Crystal  Symmetry  Case  Theory  Remark  Result  observed
monoclinic Zn$_3$Ge$_2$Te$_5$  Cm  -  r2SCAN+rVV10  -  density ρ 5.70 g/cm3; energy relative to competing phases 92 meV atom⁻¹; atomization energy per atom 2.81 eV atom⁻¹  -
monoclinic CdBiS$_2$I  C2/m  -  HSE  -  density ρ 6.186 g/cm3; average nearest-neighbour interatomic distance 2.668 Å; unit-cell parameter a 13.47 Å; lattice constant b 4.102 Å; lattice parameter c 9.965 Å; conventional unit cell angle β 92.80 °  -
amorphous Si52Mg48 oxide  -  -  r2SCAN+rVV10  a learned potential made the glass  density ρ 2.769 g/cm3; E 97.3 GPa; mean cationic coordination number ⟨CN⟩ 4.42; bond length (mean) 1.838 Å; E$_{form}$ -2.99 eV atom⁻¹  -
hexagonal sodium beryllium arsenide (NaBeAs)  P6$_3$/mmc  -  r2SCAN+rVV10  -  density ρ 3.21 g/cm3; energy relative to competing phases -115 meV atom⁻¹; atomization energy per atom 3.22 eV atom⁻¹  density = 3.16 g/cm³ (Ni2In type, directly measured density)
triclinic intermetallic Ce$_2$Rh$_2$Ga  P$\bar{1}$  -  r²SCAN  -  density ρ 9.02 g/cm3  -
orthorhombic Ta2NbWAg2  #65  -  r²SCAN  -  density ρ 13.48 g/cm3; average nearest-neighbour interatomic distance 2.751 Å; unit-cell parameter a 4.648 Å; lattice constant b 13.99 Å; lattice parameter c 3.238 Å; mean Ag-site bond distance (CN = 14) 3.043 Å  -
monoclinic Na$_2$HfSiO$_5$  P2$_1$/c  spin-restricted  r²SCAN  -  density ρ 4.67 g/cm3; atomization energy per atom 5.97 eV atom⁻¹  -
Co2Al2Si3  C2/m  -  r²SCAN  -  density ρ 4.39 g/cm3; atomization energy per atom 4.71 eV atom⁻¹; DOS at the Fermi level 0.378 per eV per atom  -
rhombohedral CoIrGe$_2$Si$_2$  R$\bar{3}$m  -  r²SCAN  -  density ρ 8.443 g/cm3; average nearest-neighbour interatomic distance 2.357 Å; unit-cell parameter a 3.905 Å; lattice parameter c 20.22 Å; mean Ir-site bond distance (CN = 8) 2.530 Å  -
tetragonal silica  I4/mmm  -  r²SCAN  -  density ρ 1.64 g/cm3; energy relative to competing phases 21 meV atom⁻¹; atomization energy per atom 6.45 eV atom⁻¹  SiO2 (phase not stated): cohesive energy = 433 kcal/mol; SiO2 (α): density = 2.6 g/cm³
Cr5B6  Cmmm  -  r²SCAN  -  density ρ 6.04 g/cm3; energy relative to competing phases 13 meV atom⁻¹; atomization energy per atom 5.35 eV atom⁻¹; DOS at the Fermi level 0.48 per eV per atom  -
Sr4AuO6  R-3c  -  r²SCAN  -  density ρ 6.37 g/cm3  -
Ge$_{45}$Sb$_{11}$Te$_{15}$Se$_{29}$ glass (at.%)  -  -  r2SCAN+rVV10  a learned potential made the glass  density ρ 5.222 g/cm3; E 34.095 GPa; mean coordination number 3.047; bond length (mean) 2.585 Å; E$_{form}$ -0.032 eV atom⁻¹  -
monoclinic hafnium titanium niobium silicide (HfTiNb$_2$Si$_8$)  P2  -  r²SCAN  -  density ρ 5.968 g/cm3; average nearest-neighbour interatomic distance 2.560 Å; unit-cell parameter a 4.864 Å; lattice constant b 8.409 Å; lattice parameter c 4.964 Å; conventional unit cell angle β 119.2 °  -
orthorhombic Hg$_4$TeSe$_3$  Pmn2$_1$  -  r2SCAN+rVV10  -  density ρ 7.97 g/cm3  -
TiNb2O4  P1  -  r2SCAN+U  -  density ρ 5.48 g/cm3; energy relative to competing phases 74 meV atom⁻¹  -